Calculated properties

alpha-chromia / RPBE / spin moment of Cr 2.30 μB [observed: ordered moment = 2.8 μB (corundum, for Cr, neutron diffraction)]
chromium(III) fluoride (CrF3) (R-3c, rhombohedral) / BEEF-vdW / spin moment of Cr 2.40 μB [observed: ordered moment = 3 μB (rhombohedral VF3 type, for Cr, neutron diffraction)]
Cr3Ir (Pm-3n) / HSEsol / spin moment of Cr 2.90 μB
Sr3Cr2O8 (R-3m) / r2SCAN meta-GGA / spin moment of Cr 0.75 μB
SmCrO3 (Pnma) / HSE06 hybrid DFT (remark: 4f moments left out) / spin moment of Cr 2.40 μB
chromium gallium carbide (Cr2GaC) (P6_3/mmc, hexagonal) / DFT-LDA / spin moment of Cr 0.00 μB